We ran r2SCAN meta-GGA on Ba1 S4 Zn3 in I-42m, No. 121 and found that its cell volume V is 357.3 Å³, its number of atoms in the cell is 16 and its volume per atom is 22.33 Å³.